According to r2SCAN+D4, Al₄PAs₂Sb (R3m, no. 160) has a volume of the conventional unit cell (hexagonal axes) of 565.7 Å³, a number of formula units Z of 3 and a volume per atom of 23.57 Å³. At the MACE-MPA-0 (machine-learned potential) level, IrMn (P4/mmm, no. 123) shows a cell volume of 27.30 Å³, a number of formula units Z of 1 and a volume per atom of 13.65 Å³. At the PET-OMat-S (machine-learned potential) level, ordered In₀.₂Ga₀.₈Bi (R3m, no. 160) shows a volume of the unit cell (hexagonal axes, 30 atoms) of 1055 Å³. According to GGA-PBEsol, Sc₂S₃ (P1̄, no. 2) has a unit-cell volume of 618.6 Å³ and a number of atoms in the cell of 30. According to GGA-PBEsol, NaZnAsO₄ (I4̄, no. 82) has a volume of the unit cell of 201.0 Å³ and a number of formula units Z of 2. At the rev-vdW-DF2 level, Na₂N (Cmm2, no. 35) shows a unit cell volume of 650.6 Å³, a number of formula units Z of 8 and a volume per atom of 27.11 Å³. According to r²SCAN, Y₄Al₃N₇ (R3m, no. 160) has a volume of the conventional unit cell (hexagonal axes, Z = 3) of 499.7 Å³. According to GGA-PBE, SbFeO3 (R3m) has a volume of the unit cell (hexagonal axes) of 202.1 Å³ and a number of formula units Z of 3.